First-principles data

1. orthorhombic ordered Cs0.75K0.25Te [Immm]: r2SCAN+rVV10 m*h,b 1.4 m0, hole effective mass along the a axis 3.0 m0, effective hole mass along the crystallographic c axis 3.2 m0
2. monolayer WSSe (Se side down) on WSi2(110): r2SCAN+rVV10 ideal work of separation (unrelaxed) 0.566 J/m², interfacial spacing 3.08 Å, contact work function 4.36 eV, vacuum level shift on adding the 2D layer 0.405 eV
3. orthorhombic BaCaO7Ta2 [Immm], conduction electrons: r2SCAN+SOC (S²σ/τ)_max at room temperature 7.4 ×10¹⁰ W/(m K² s), (S²σ/τ)_max at T = 600 K 20 ×10¹⁰ W/(m K² s), (S²σ/τ)_max at T = 900 K 31 ×10¹⁰ W/(m K² s)
4. Tl2NpW3O12 [R-3m]: r²SCAN saturation magnetization 0.12 T
5. tetragonal AuPt2Zn3 [P4/mmm]: r²SCAN density of states at the Fermi level with spin-orbit coupling 0.26 per eV per atom
6. tetragonal Mn2Ta3V [P4/mmm]: r²SCAN Ta 5d orbital occupancy per atom 4.0, barycentre of the filled part of the Ta 5d band referenced to the Fermi energy -2.45 eV, V 3d orbital occupancy per atom 3.9, barycentre of the filled part of the V 3d band referenced to the Fermi energy -1.46 eV, Mn 3d orbital occupancy per atom 6.0, barycentre of the filled part of the Mn 3d band referenced to the Fermi energy -1.81 eV
7. amorphous Ta2O5, Cd on Ta's site, mean over sites: HSE (remark: this method failed its lab check; a learned potential made the glass) E(−2/−1) - E_VBM 2.60 eV, E_CBM - E(−2/−1) 2.29 eV, E(−3/−2) - E_VBM 1.54 eV, E_CBM - E(−3/−2) 3.34 eV, E(−3/−1) - E_VBM 2.07 eV, E_CBM - E(−3/−1) 2.82 eV
8. rhombohedral C3Hf8N2 [R-3m]: r2SCAN, for the best-conducting or the mean polarisation (remark: above a zero of ε1 at 1.52 eV that is too damped to count) lowest plasmon energy ħω_p (highest-conductivity or averaged polarization) 18.90 eV
9. orthorhombic PtSi2Y [Cmcm]: r²SCAN G 54.3 GPa, Young modulus 144 GPa, negative ratio of transverse to axial strain 0.32, density ρ 7.82 g/cm3, B 134 GPa, universal anisotropy index (5G_V/GR + KV/KR − 6) 0.49
10. monoclinic Pt2S6Zr [C2/m]: r2SCAN+D3(BJ) atomic volume 20 Å³/atom
11. orthorhombic Al3Fe5 [Cmmm]: r²SCAN (remark: doubtful: it relaxed to a cell whose proportions differ from the given one's by over 8%) lowest zone-center optical phonon frequency (negative if imaginary) -39.01 1/cm, reflectance R at λ = 589 nm 50.41 %, refractive index n (λ = 589 nm) 3.047, k at 589 nm 2.864, refractive index n (λ = 193 nm) 1.910, k at 193 nm 2.002
12. trigonal Ca2O3V [P-3m1], T = 300 K: r2SCAN+U cubic force at classical thermal amplitudes (% of harmonic) 15, percentage contribution of four-phonon processes to the scattering of heat-carrying phonons 7, tunnelling contribution as a percentage of thermal conductivity 1